intermetallic LuPd₄ in No. 87 / r²SCAN / bulk modulus: 151 GPa
intermetallic TaMo₄ in No. 139 / Eliashberg theory (on r2SCAN's linear response, with PBEsol's spin-orbit correction) / Sommerfeld coefficient γ (r2SCAN, SOC-corrected where applicable): 5.34 mJ/(mol K²) / superconducting transition temperature from anisotropic Eliashberg theory in r2SCAN, including any correction for spin-orbit coupling: 0.0 K / electron-phonon coupling constant: 0.21 / isotropic Migdal–Eliashberg critical temperature: 0.0 K / product λ⟨ω²⟩ of EPC constant and mean square phonon frequency in r2SCAN, with any SOC correction: 126 meV² / logarithmic moment ω_log of the Eliashberg spectral function at the r2SCAN level, after any spin-orbit correction: 22.2 meV
ordered Zr₀.₅Hf₀.₅C in No. 160 / WC / volume: 15.9 Å^3/atom
lanthanum tungsten oxide (La₆WO₁₂) in No. 148 / r2SCANh, of the electrons alone, at long wavelengths / optical anisotropy Δn: 0.053 / refraction index: 2.040
Na₃VO₃Se in No. 161 / r2SCAN shifted to the HSE06 gap / ordinary refractive index at 589 nm: 1.93 / refractive index n in the crystallographic c direction at λ = 589 nm: 2.12
CaScAl6 in P4/mmm, +1.5% biaxial strain in the (001) plane / r²SCAN / out-of-plane strain ε⊥ for the (001) orientation: -0.563 %
(110)-oriented Ag₂GeS₂Se surface in No. 36, 12.0 Å film / PET-OMat-S (machine-learned potential) / γ_surf: 0.21 J/m²
manganese cobalt nitride (MnCoN₂) in No. 115, 2 + 2 superlattice / SevenNet-0 (machine-learned potential) / volume: 9.7 Å^3/atom